Calculations on Br<sub>6</sub>InKSr<sub>2</sub> (R3) with r2SCAN+rVV10 shifted to the HSE06 gap yield a lowest photon energy with direct absorption coefficient α<sub>dir</sub> ≥ 1 μm⁻¹ of 4.29 eV, a calculated absorption edge offset above E<sub>g</sub> of 0.01 eV, a lowest photon energy with direct absorption coefficient α<sub>dir</sub> ≥ 10 μm⁻¹ of 4.63 eV, a linear absorption coefficient (direct transitions, 589 nm) of 0.00 per μm and an ideal solar conversion efficiency of a 0.5 micron thick PV cell without phonon-assisted absorption of 0.0 %.
Calculations on amorphous In<sub>0.6</sub>Sn<sub>0.35</sub>Ga<sub>0.05</sub>O<sub>1.68</sub> with r2SCAN+rVV10 (remark: a learned potential made the glass) yield a k<sub>min</sub>(300 K) in the Cahill-Pohl model of 0.91 W m⁻¹ K⁻¹, a Cahill-Pohl minimum thermal conductivity at high temperature of 1.0 W m⁻¹ K⁻¹, a longitudinal sound velocity of 5.08 km/s and a transverse acoustic velocity of 2.55 km/s.
With r2SCAN+U, we obtain for I<sub>6</sub>KTl<sub>2</sub>U (R3) a square root of the c-axis mean-square displacement (MSD) of K at 298 K of 0.252 Å, a u<sub>rms</sub> of K perpendicular to c at 298 K of 0.233 Å, a square root of the c-axis mean-square displacement (MSD) of Tl at 298 K of 0.270 Å, a u<sub>rms</sub> of Tl perpendicular to c at 298 K of 0.241 Å, a square root of the c-axis mean-square displacement (MSD) of U at 298 K of 0.211 Å and a u<sub>rms</sub> of U perpendicular to c at 298 K of 0.181 Å.
With HSE06+SOC, we obtain for MgSe/CdSe on ZnTe(110) an E<sub>c</sub>(CdSe) - E<sub>c</sub>(MgSe) of -1.11 eV, an E<sub>v</sub>(MgSe) - E<sub>v</sub>(CdSe) of -0.739 eV, a calculated energy gap of MgSe of 3.23 eV and a calculated energy gap of CdSe of 1.38 eV.
With DFT (r2SCAN), we obtain for CoFe<sub>3</sub>NiPt<sub>5</sub> (Pm) a density of states within about 0.2 eV of the Fermi energy of 0.596 states/eV per atom, a spin polarisation in the vicinity of the Fermi level of -46.02 % and a maximum site-projected spin moment of 3.291 μB.
With DFT (r2SCAN), we obtain for P<sub>3</sub>W<sub>2</sub> (C2/m) a lightness (L*) of 72, a CIELAB a* of 0.00, a colour coordinate b* of 4 and a C* (CIELAB color) of 4.
Calculations on GeO<sub>5</sub>Pb<sub>3</sub> (P2<sub>1</sub>) with DFT (r2SCAN) yield a largest linear electro-optic coefficient of 1.52 pm/V, a max. electro-optic FOM (n³r) of 16.9 pm/V and a maximum n³r/ε with ε along the applied field of 0.88 pm/V.
Calculations on KErS<sub>2</sub>(0001) (R-3m) contacted by Pt<sub>2</sub>Ge<sub>3</sub>(001) (Pnma) with r2SCAN+rVV10 with HSE06 band edges (remark: this method failed a lab check: a barrier's change between two metals on one substrate; 4f levels left out) yield an electron injection barrier of 2.92 eV and a hole injection barrier of 0.27 eV.
With DFT (r2SCAN), we obtain for La_Co substitutional defect at the interface between CoSi<sub>2</sub>(110) and Si(110) (1.59·10¹⁴ at./cm²) (remark: another sort of site lies lower; a lone dopant may differ; an idealized interface; this method failed its lab check) a change in electron barrier height upon doping of -0.07 eV.
Calculations on NbNi<sub>4</sub>Rh (F-43m) with DFT (r2SCAN) yield an unscreened Drude plasma frequency ħω_p of 2.88 eV, a lowest-energy plasmon of 9.48 eV, a plasmonic figure of merit −ε′/ε″ at 633 nm of 0.17, an α<sub>s</sub> (opaque sample) of 34 %, a daylight transmittance of a 10 nm film of 13 % and an average imaginary part of the interband relative permittivity (800–2500 nm) of 68.
Calculations on BaO<sub>12</sub>Sr<sub>3</sub>Ti<sub>4</sub> (P4/mmm) with hybrid DFT (HSE06) yield a volume per atom of 12.0 Å3/atom.
Calculations on Ag<sub>2</sub>F<sub>8</sub>Nb (C2/m) with r2SCAN+rVV10 yield a calculated energy band gap of 0.00 eV.
Calculations on Sc5Co4Ru (P4/mmm) with DFT (r2SCAN) yield a wavelength at the reflectance minimum of 390 nm and a dip reflectance of 45 %.
Calculations on magnesium substituting for gallium (MgGa) in AlGaP<sub>2</sub> (P-4m2) with hybrid DFT (HSE06) yield a trap level E<sub>t</sub> − E<sub>v</sub> (0/−) of 0.06 eV and a trap depth E<sub>c</sub> − E<sub>t</sub> (0/−) of 2.23 eV.
Calculations on LiSbSr (Pnma) with r2SCAN+rVV10 (remark: without LO-TO splitting) yield a highest optical phonon frequency at Γ of 338 cm-1.
With r2SCAN+rVV10, we obtain for Rb2TiSe2S (P-1) a C24 of 6.6 GPa, a C25 of 0.4 GPa, a C26 of 0.2 GPa, a C34 of -1.2 GPa, a C35 of -2.5 GPa and a C36 of -1.3 GPa.
Calculations on Ba<sub>2</sub>BiInS<sub>5</sub> (Cmc2<sub>1</sub>) with r2SCAN and r2SCAN+rVV10 (remark: signs depend on the cell's orientation) yield a r<sub>51</sub>^ion of -4.39 pm/V, a r<sub>33</sub>^ion of -1.04 pm/V, a r<sub>42</sub>^ion of -0.34 pm/V, a r<sub>23</sub>^ion of -0.27 pm/V and a r<sub>13</sub>^ion of -0.26 pm/V.
Calculations on Ag<sub>2</sub>Pd<sub>2</sub>Pt (R-3m) with DFT (r2SCAN) yield a free-carrier plasma frequency of 5.98 eV, a square root of the mean-square Fermi velocity of 5.57 ×10⁵ m/s, a figure of merit ρ<sub>0λ</sub> of 8.87 ×10⁻¹⁶ Ω m², a minimum plasma frequency of 5.07 eV, a maximum plasma energy ħω_p of 6.39 eV and a best-axis ρλ of 7.35 ×10⁻¹⁶ Ω m².
Calculations on N on O's site in BaGeTeO6 (P312) with r2SCAN with HSE06 band edges yield a number of unpaired electrons in the +1 charge state of 2, a number of unpaired electrons in the 0 charge state of 1 and a number of unpaired electrons in the -1 charge state of 0.00.
With DFT (r2SCAN), we obtain for ScRhIr2Au2 (C2/m) a density of 16.18 g/cm3, a cohesive energy per atom of 5.50 eV per atom and a Fermi-level density of states of 0.667 per eV per atom.
With PBEsol+DMFT at 600 K with a fixed double counting, we obtain for Co<sub>3</sub>Ga<sub>4</sub>Mn (P4/mmm) a percentage of magnetic-ion-derived states at the poorer edge of the DMFT gap E<sub>g</sub>, reported as 0 if E<sub>g</sub> is zero or set by a wide band of 0.00 % and a site-averaged persistent magnetic moment μ_Mn in DMFT of 2.58 μB.
With DFT (r2SCAN), we obtain for CLa<sub>6</sub>N<sub>3</sub>O<sub>2</sub> (C2/m) an unscreened Drude plasma frequency ħω_p of 3.06 eV, an unscreened plasma energy (minimum over polarisation directions) of 2.89 eV, a lowest-energy plasmon of 11.77 eV, an α<sub>s</sub> (opaque sample) of 72 %, a daylight transmittance of a 10 nm film of 71 % and a hyperbolic window width of 0.00 eV.
With r2SCAN+DMFT at 600 K with a fixed double counting, we obtain for Ba<sub>2</sub>Cu<sub>3</sub>NdO<sub>6</sub> (P4/mmm) (remark: 4f levels left out) a percentage of magnetic-ion-derived states at the poorer edge of the DMFT gap E<sub>g</sub>, reported as 0 if E<sub>g</sub> is zero or set by a wide band of 0.00 %.
With r2SCAN+rVV10, we obtain for C9H9Cl3 (P-1) an electron effective mass m<sub>e</sub>* (3° off the b-axis) of 1.6 m_0, an effective electron mass at 18° to the ab-plane normal of 2.5 m_0 and an effective electron mass at 4° to the a* axis of 7.7 m_0.
With DFT (r2SCAN), we obtain for Ba<sub>2</sub>O<sub>6</sub>RuYb (Fm-3m) a formation energy from the elements of -2.66 eV per atom.
With DFT (r2SCAN), we obtain for Mg<sub>2</sub>NSb (R-3m) a hyperbolic window width of 1.44 eV and an average imaginary part of the interband relative permittivity (800–2500 nm) of 2.3.
With DFT (r2SCAN), we obtain for As<sub>3</sub>IrO<sub>9</sub> (P-1) an average QTAIM atomic volume of Ir of 13.4 Å³, an average QTAIM atomic volume of As of 8.1 Å³ and an average QTAIM atomic volume of O of 15.9 Å³.
With DFT (r2SCAN), we obtain for the (01-13) surface of Ti5FeSb6 (P-3m1) a WF of 4.04 eV.
Calculations on Na2AuCoO4 (Pm) (-1% biaxial strain in the (100) plane) with CHGNet 0.3.0 (machine-learned potential) yield a volume per atom of 14.4 Å3/atom.
With DFT (r2SCAN), we obtain for MgPt<sub>5</sub>Si (P4/mmm) a magnetic moment per atom of 0.00 μ_B/atom.
With DFT (r2SCAN), we obtain for B<sub>2</sub>CaS<sub>6</sub>Sn (R-3) a square root of the c-axis mean-square displacement (MSD) of Ca at 298 K of 0.108 Å, a u<sub>rms</sub> of Ca perpendicular to c at 298 K of 0.119 Å, a square root of the c-axis mean-square displacement (MSD) of Sn at 298 K of 0.107 Å, a u<sub>rms</sub> of Sn perpendicular to c at 298 K of 0.090 Å, a square root of the c-axis mean-square displacement (MSD) of B at 298 K of 0.115 Å and a u<sub>rms</sub> of B perpendicular to c at 298 K of 0.094 Å.
With r2SCAN+rVV10, we obtain for Ni<sub>2</sub>Se<sub>2</sub>TaTe (P2<sub>1</sub>/m) an imaginary part of the interband dielectric function at 3 eV of 11 and an imaginary part of the interband dielectric function at 5 eV of 5.6.